Simulation summary

| Formula | Symmetry | Method | Result |
|---|---|---|---|
| C14H18BrNO4S | P21 | r2SCAN+rVV10 | magnitude of e²qQ/h at the S site 10.6 MHz; position of the highest-frequency peak in the sulfur NQR spectrum 5.35 MHz; zz component of the Br electric-field-gradient tensor in its principal axis system 67.7 ×10²¹ V/m²; η of the EFG at Br 0.04; magnitude of e²qQ/h at the Br site 505 MHz; position of the highest-frequency peak in the bromine NQR spectrum 253 MHz |
| Cs2MnI5 | P4/mmm, no. 123 | r2SCAN+U+rVV10 | magnitude of e²qQ/h at the Mn site 18.7 MHz; position of the highest-frequency peak in the manganese NQR spectrum 5.60 MHz |
| CsHgAsO4 | P-1, no. 2 | r2SCAN | magnitude of e²qQ/h at the As site 60.4 MHz; position of the highest-frequency peak in the arsenic NQR spectrum 34.3 MHz |
| KNaNpCl6 | P-31c | r2SCAN+U | magnitude of e²qQ/h at the Na site 0.335 MHz; position of the highest-frequency peak in the sodium NQR spectrum 0.168 MHz; zz component of the Cl electric-field-gradient tensor in its principal axis system 5.03 ×10²¹ V/m²; η of the EFG at Cl 0.47; magnitude of e²qQ/h at the Cl site 9.93 MHz; position of the highest-frequency peak in the chlorine NQR spectrum 5.14 MHz |
| Cs2FeVS4 | Fddd, no. 70 | r2SCAN+rVV10 | magnitude of e²qQ/h at the S site 2.23 MHz; position of the highest-frequency peak in the sulfur NQR spectrum 1.14 MHz |
| HfGeVO6 | P42nm, no. 102 | r2SCAN+U | magnitude of e²qQ/h at the Ge site 10.5 MHz; position of the highest-frequency peak in the germanium NQR spectrum 1.70 MHz; zz component of the V electric-field-gradient tensor in its principal axis system 8.30 ×10²¹ V/m²; η of the EFG at V 0.15; magnitude of e²qQ/h at the V site 10.4 MHz; position of the highest-frequency peak in the vanadium NQR spectrum 2.23 MHz |
| MgVF5 | P21/c, no. 14 | r2SCAN+U | magnitude of e²qQ/h at the V site 8.20 MHz; position of the highest-frequency peak in the vanadium NQR spectrum 1.75 MHz |
| Ag2TeS | C2, no. 5 | r2SCAN | magnitude of e²qQ/h at the S site 6.85 MHz; position of the highest-frequency peak in the sulfur NQR spectrum 3.61 MHz |
| Ca2ScPt4Ge3 | P-4m2 | r2SCAN | magnitude of e²qQ/h at the Sc site 8.23 MHz; position of the highest-frequency peak in the scandium NQR spectrum 1.76 MHz |
| RbCuH2F8 | C2/m, no. 12 | r2SCAN | magnitude of e²qQ/h at the Cu site 5.71 MHz; position of the highest-frequency peak in the copper NQR spectrum 3.03 MHz; zz component of the H electric-field-gradient tensor in its principal axis system 3.45 ×10²¹ V/m²; η of the EFG at H 0.01; magnitude of e²qQ/h at the H site 0.239 MHz; position of the highest-frequency peak in the hydrogen NQR spectrum 0.179 MHz |
| Cs2SrBr3Cl | Immm, no. 71 | r2SCAN+rVV10 | magnitude of e²qQ/h at the Sr site 12.9 MHz; position of the highest-frequency peak in the strontium NQR spectrum 2.11 MHz; zz component of the Cl electric-field-gradient tensor in its principal axis system -1.35 ×10²¹ V/m²; η of the EFG at Cl 0.68; magnitude of e²qQ/h at the Cl site 2.66 MHz; position of the highest-frequency peak in the chlorine NQR spectrum 1.43 MHz |
| hexagonal perovskite rubidium nickel trichloride | - | r2SCAN+U | magnitude of e²qQ/h at the Ni site 0.838 MHz; position of the highest-frequency peak in the nickel NQR spectrum 0.419 MHz; zz component of the Cl electric-field-gradient tensor in its principal axis system -8.21 ×10²¹ V/m²; η of the EFG at Cl 0.40; magnitude of e²qQ/h at the Cl site 16.2 MHz; position of the highest-frequency peak in the chlorine NQR spectrum 8.33 MHz |
| CaMgSc4O8 | R3m, no. 160 | r2SCAN | magnitude of e²qQ/h at the Mg site 3.02 MHz; position of the highest-frequency peak in the magnesium NQR spectrum 0.905 MHz |
| orthorhombic Cu2GeSe3 | Imm2 | r2SCAN | magnitude of e²qQ/h at the Ge site 30.4 MHz; position of the highest-frequency peak in the germanium NQR spectrum 4.86 MHz |
| ZnGaF6 | R-3, no. 148 | r2SCAN | magnitude of e²qQ/h at the Ga site 25.3 MHz; position of the highest-frequency peak in the gallium NQR spectrum 12.7 MHz; zz component of the F electric-field-gradient tensor in its principal axis system 17.9 ×10²¹ V/m²; η of the EFG at F 0.35 |
| BaGaAl | C2 | r2SCAN | magnitude of e²qQ/h at the Al site 8.34 MHz; position of the highest-frequency peak in the aluminum NQR spectrum 2.50 MHz |